Calculated properties

| compound | space group | system | theory | remark | result |
|---|---|---|---|---|---|
| BeP₂ | #92 | - | r2SCAN + SOC | - | electrical conductivity per relaxation time σ/τ of the undoped material at 900 K 0.00078 ×10¹⁸ per Ω m s |
| CuMnSeTe | #8 | neutral antisite Cu on the Mn sublattice, 32-atom cell | DFT (r2SCAN) | - | electronic DOS in a window of about ±0.4 eV centered on the Fermi energy 0.516 states/eV per atom; degree of spin polarisation around EF 6.65 %; cell spin magnetic moment 4.069 Bohr magnetons; maximum site-projected spin moment 4.182 Bohr magnetons |
| P6/mmm SrPd5(10-10) on I41/a BaMoO4(101), fit 2 | - | - | r2SCAN+rVV10 | this method failed a lab check: work of separation | W_sep 0.775 J/m² |
| Hf₂Nb₄Al₃C₃ | #15 | - | DFT (r2SCAN) | - | resistivity–mean free path product along the worst axis 41.1 ×10⁻¹⁶ Ω m² |
| Sc7Hf2 | P-31m | - | DFT (r2SCAN) | - | DOS at the Fermi level (SOC included) 1.13 per eV per atom; cohesive energy with SOC 4.37 eV atom⁻¹ |
| Ti₃VS₆ | #148 | - | DFT (r2SCAN) | - | shear modulus of elasticity 56.4 GPa; E-modulus 133 GPa; ν 0.18; density 3.61 g/cc; K 68.8 GPa; universal elastic anisotropy (AU) 0.11 |
| C₆H₈Br₂HgN₂ | #2 | - | r2SCAN+rVV10 | - | N 2p PDOS per atom integrated over occupied states 3.5; occupied N 2p band center relative to the valence band maximum -3.79 eV; H 1s PDOS per atom integrated over occupied states 0.7; occupied H 1s band center relative to the valence band maximum -4.97 eV; Hg 5d PDOS per atom integrated over occupied states 9.9; occupied Hg 5d band center relative to the valence band maximum -5.53 eV |
| amorphous In₁₄Sb₁₀Te₇₆ | - | - | r2SCAN+rVV10 | a learned potential made the glass | harmonic cV at 100 K 0.169 J/g·K; harmonic cV at 150 K 0.184 J/g·K; harmonic cV at 200 K 0.190 J/g·K; harmonic cV at 250 K 0.193 J/g·K; harmonic cV at 300 K 0.195 J/g·K; harmonic cV at 400 K 0.197 J/g·K |